Calculated properties

Task: estimate the GAM result for ZnPbSn2P3Sb (P1).
Answer: volume of the unit cell 233.8 Å³ and number of formula units Z 1

Q: What does MACE-MPA-0 (machine-learned potential) give for tetragonal V3MoC4 (I4/mmm)?
A: The unit cell volume (32 atoms) is 299.8 Å³ and the volume per atom is 9.370 Å³.

Q: What does r2SCAN give for orthorhombic LaNi2Al3 (Cmcm)?
A: The unit cell volume is 404.2 Å³ and the number of atoms in the cell is 24.

Q: What does r²SCAN+rVV10 give for rhombohedral Pb3InTe4 (R-3m)?
A: The cell volume (hexagonal axes) is 790.3 Å³ and the number of formula units Z is 3.